Calculated properties

GGA-PBEsol predicts that the MgPbSSe(11-20) surface (R3m) (6.1 Å thick) has a surface ionization energy of 4.52 eV.
GGA-PBE gives the wurtzite indium phosphide(11-20) surface (14.7 Å thick) a surface ionization energy of 5.22 eV. Measurements on InP (F-43m) find a surface ionisation energy of 5.7 eV (photoemission threshold).